## Ba3MoO6 [C2/m], (010) surface plane, slab thickness = 9.1 Å
HISS results
remark: doubtful: the cells may differ in a second way, such as a distortion that only some of them made, so their differences needn't come from the stated change
surface ionization potential (IP): 6.11 eV

## RhCu4Zn [C2/m]
r²SCAN results
K0: 171 GPa